DFT results

Rb12IClBr10 [C2/m] (at 1.5 GPa) was studied in HSE06@PBE, where its theoretical band gap equals 5.02 eV.
YbCuAs [P6_3/mmc] was studied in PET-OMat, where its rise of pressure for each kelvin at fixed volume and 300 K by a learned potential equals 0.99 MPa/K.
Within r2SCAN+rVV10, Ni2C [I4/mcm] (constrained to the Ni2B lattice) is found to have a density of states within about 0.2 eV of the Fermi level of 0.489 states/eV per atom, a Drude plasma energy (mean over directions) of 3.554 eV, a Drude plasma energy (in the basal plane) of 3.856 eV, a Drude plasma energy (along c) of 2.855 eV, a resistivity times mean free path, ρλ (mean over directions) of 13.56 10⁻¹⁶ Ω m² and a resistivity times mean free path, ρλ (in the basal plane) of 11.38 10⁻¹⁶ Ω m².
YCu3Al2 [Cmmm] was studied in DFT-r2SCAN, where its phonon-limited resistivity at 300 K equals 11.3 μΩ cm.